Formula, Symmetry, Theory, Result
Hf2MgO5, Cmcm, r2SCAN meta-GGA, elastic compliance S11 at 0 K 4.48 1/TPa; elastic compliance S22 at 0 K 4.73 1/TPa; elastic compliance S33 at 0 K 4.51 1/TPa; elastic compliance S12 at 0 K -1.84 1/TPa; elastic compliance S13 at 0 K -0.85 1/TPa; elastic compliance S23 at 0 K -0.97 1/TPa
Ni2P, P-62m, r2SCAN meta-GGA, elastic compliance sum S11 + S12 at 0 K 3.56 1/TPa; elastic compliance S13 at 0 K -2.17 1/TPa; elastic compliance S33 at 0 K 6.54 1/TPa